Computed values

Hf6ZrSnO16 (Amm2); DFT-PBEsol; volume of the unit cell: 525.2 Å³; number of formula units Z: 2; volume per atom: 10.94 Å³
akimotoite (MgSiO3) (R-3); MACE-MPA-0 (machine-learned potential); volume of the unit cell (hexagonal axes, Z = 6): 271.3 Å³
Na9TaV2Te12 (P3m1); PET-MAD-S 1.6 (machine-learned potential); volume of the unit cell: 745.1 Å³; number of atoms in the cell: 24
rhombohedral LaIrAl2 (R-3m); DFT-r2SCAN; volume of the unit cell (hexagonal axes): 258.0 Å³; number of atoms in the cell: 12
orthorhombic Zn2TiO4 (Imma); DFT-r2SCAN; volume of the unit cell: 301.8 Å³; number of formula units Z: 4
orthorhombic Sb2GeO5 (Cmc21); DFT-PBEsol; volume of the unit cell: 447.9 Å³; number of atoms in the cell: 32
orthorhombic ZnSiAsP (I212121); r²SCAN+rVV10; volume of the unit cell: 319.4 Å³; number of atoms in the cell: 16
monoclinic Pd4CuGa (C2/m); PET-OMAD-S (machine-learned potential); volume of the unit cell (Z = 2): 166.0 Å³; volume per atom: 13.83 Å³
orthorhombic HfSn2SiO8 (Cmmm); DFT-PBEsol; volume of the unit cell: 265.7 Å³; number of formula units Z: 2
LaReC2 (Cmcm); DFT-r2SCAN; volume of the unit cell (Z = 4): 252.8 Å³
Pt2AuZn (Pmm2); DFT-r2SCAN; volume of the unit cell (4 atoms): 61.71 Å³
Sn2Si4C3Ge3 (P3m1); r²SCAN+rVV10; volume of the unit cell: 208.6 Å³; number of atoms in the cell: 12